First-principles data

r2SCAN+rVV10 run on rock-salt barium monotelluride(110) surface in Fm-3m, terminated by half a layer of BaTe over BaTe finished: vertical relaxation of surface barium (negative towards the centre of the slab) = -0.22 Å, vertical relaxation of surface tellurium (negative towards the centre of the slab) = -0.06 Å
r²SCAN run on monoclinic LaAu2S4O16(10-1) surface in C2/m, terminated by 2 O over 2 O, 2 O and 2 S finished: vertical relaxation of surface oxygen (negative towards the centre of the slab) = 0.25 Å
r²SCAN run on orthorhombic Ca3AsN(121) surface, terminated by 4 Ca over Ca finished: vertical relaxation of surface calcium (negative towards the centre of the slab) = -0.37 Å
r²SCAN run on tetragonal Ga3Au4(110) surface in I4/mmm, terminated by Ga3Au4 over Ga3Au4 finished: vertical relaxation of surface gold (negative towards the centre of the slab) = 0.03 Å